First-principles data

At the r2SCAN+U level, LiYMo3O8 [P3m1] shows an electron mass m* in the basal (ab) plane of 5.3 mₑ and an electron effective mass along [001] of 13 mₑ.